La6TiNbBi10 (space group P-31m) by GGA-PBEsol → volume of the unit cell 515.3 Å³, number of formula units Z 1
hexagonal Zr₂NiP₂ (space group P6₃/mmc, #194) by r²SCAN → volume of the unit cell (Z = 2) 160.5 Å³
tetragonal Pd₅BiSe (space group P4/mmm, #123) by r²SCAN → volume of the unit cell 122.2 Å³, number of atoms in the cell 7, volume per atom 17.46 Å³
monoclinic Sr₃Ga₂Si₄ (space group C2/m, #12) by r²SCAN → volume of the unit cell (18 atoms) 423.7 Å³, volume per atom 23.54 Å³